With PET-OMat-S (machine-learned potential), we obtain for beta-Mn2V2O7 (C2/m) a cell volume of 293.2 Å³, a number of formula units Z of 2 and a volume per atom of 13.33 Å³.

With PET-OMAD-S (machine-learned potential), we obtain for Al3Ag3MoTi (Pmmm) a volume of the unit cell (8 atoms) of 127.4 Å³.

Calculations on AlCdAsSe (R3m) with DFT-r2SCAN yield a cell volume V (hexagonal axes, Z = 3) of 304.1 Å³ and a volume per atom of 25.34 Å³.

With DFT-r2SCAN, we obtain for Nb4Co3NiSn4 (P-43m) a volume of the conventional unit cell (12 atoms) of 209.8 Å³.

Calculations on Cd2PbS3 (Cmmm) with DFT-PBEsol yield a unit cell volume (Z = 2) of 292.5 Å³ and a volume per atom of 24.38 Å³.

With r2SCAN+U, we obtain for Mn2MgNaO4 (P-1) a conventional cell volume of 82.88 Å³, a number of atoms in the cell of 8 and a volume per atom of 10.36 Å³.

Calculations on MgPtTeO6 (P-31c) with DFT-HSE06 yield a cell volume of 203.4 Å³ and a number of formula units Z of 2.

With r2SCAN+rVV10, we obtain for ScGaSb2 (Pnma) a conventional cell volume (16 atoms) of 415.7 Å³.